DFT results

Mg6Ga5Bi (Cmmm) by r2SCAN => λ_dip (reflectance) 450 nm, dip reflectance 68 %
Sc4Pd7Ga6 (Im-3m) by r2SCAN => λ_dip (reflectance) 420 nm, dip reflectance 39 %